Simulation summary

Task: estimate the an optimally tuned hybrid (PBE-based, with a spin-orbit correction) result for Pd2I3Br [C2221].
Answer: calculated E<sub>g</sub>,dir − E<sub>g</sub>,fund (OT hybrid functional) 0.04 eV

Task: estimate the MACE-MPA-0 (machine-learned potential) result for orthorhombic CaAg<sub>2</sub>Ga [Pnma].
Answer: wavenumber of the lowest-lying optical phonon at the Brillouin zone centre (negative if imaginary) 21.94 cm^-1

Task: estimate the DFT (r2SCAN) result for tetragonal NiPdCuAl [I-4m2].
Answer: ε<sub>1</sub> at 633 nm -7.8 and ε<sub>2</sub> at 633 nm 16

Q: What does r2SCAN+U and HSE06 give for monoclinic HfVSi<sub>2</sub>O<sub>7</sub> [C2] (remark: signs depend on the cell's orientation)?
A: The piezoelectric matrix element e<sub>14</sub> (stress-charge form) is -0.25 C/m², the piezoelectric matrix element e<sub>16</sub> (stress-charge form) is -0.04 C/m², the piezoelectric matrix element e<sub>21</sub> (stress-charge form) is 0.27 C/m², the piezoelectric matrix element e<sub>22</sub> (stress-charge form) is 0.11 C/m², the piezoelectric matrix element e<sub>23</sub> (stress-charge form) is 0.19 C/m² and the piezoelectric matrix element e<sub>25</sub> (stress-charge form) is -0.15 C/m².

Task: estimate the DFT (r2SCAN) result for trigonal TiVP<sub>2</sub> [P-3m1].
Answer: ΔH<sub>f</sub> -1.07 eV/atom

Task: estimate the DFT (PBEsol) result for trigonal LiRuF<sub>6</sub> [P312] (+2.4% biaxial strain in the (0001) plane, other dimensions held).
Answer: maximum local spin moment 1.718 μB, strain energy per atom 2.457 meV/atom and ⟨σ<sub>∥</sub>⟩ (tension positive) 1.267 GPa

Task: estimate the r2SCAN+rVV10 result for monoclinic BaP<sub>3</sub> [P2<sub>1</sub>/c].
Answer: B<sub>0</sub> 45 GPa

Task: estimate the TASK result for tetragonal BaGa<sub>2</sub>SiN<sub>4</sub> [I-42m].
Answer: average electron effective mass 0.21 m₀

Q: What does r2SCAN+rVV10 give for Ag3SnCl8 [C222]?
A: The Drude plasma energy ħΩ_p is 1.66 eV, the √⟨v_F²⟩ is 2.33 ×10⁵ m/s, the bulk resistivity × electron mean free path is 57.5 ×10⁻¹⁶ Ω m², the lowest Drude plasma frequency is 0.13 eV, the plasma frequency along the direction where it is highest is 2.14 eV and the resistivity scaling figure of merit ρλ for the best axis is 35.8 ×10⁻¹⁶ Ω m².

Task: estimate the r2SCAN+SOC result for monoclinic Fe<sub>2</sub>Pd<sub>6</sub>Au [C2/m].
Answer: Au orbital moment for magnetization along the b axis 0.025 μB

Task: estimate the DFT (r2SCAN) result for monoclinic Y<sub>2</sub>SnGe [P2<sub>1</sub>/m].
Answer: electric field gradient V<sub>zz</sub> at Sn -16.8 ×10²¹ V/m², η<sub>Q</sub>(Sn) 0.34, electric field gradient V<sub>zz</sub> at Ge -8.15 ×10²¹ V/m², η<sub>Q</sub>(Ge) 0.72, Ge quadrupolar coupling constant C<sub>Q</sub> (absolute value) 38.6 MHz and highest-frequency Ge NQR line 6.16 MHz

Q: What does r2SCAN+U give for a random alloy of Mo0.25Rh0.75O2 [P42/mnm]?
A: The ΔH<sub>f</sub> is -1.33 eV/atom.